Simulation summary

formula	space group	theory	remark	adsorption energy of CO by HSE06 [eV]
ordered Hg0.8Cd0.2Te0.2Se0.8(001) slab	I-4m2	the study of adsorption in HSE06 (starting from r2SCAN+rVV10's structures)	on one of two sides that nearly tie	-0.02